Calculated properties

formula, space group, functional, result
Ag3NbCl2F6, C2/m, DFT-r2SCAN, hole mass (along b) 1.2 m_e; hole mass (at 32° from [101]) 1.6 m_e; hole mass (at 20° from [10−1]) 3.6 m_e
NiPd3O6, Cmmm, DFT-HSE06, sizes of the largest moments within atomic spheres (Ni) 1.74 μB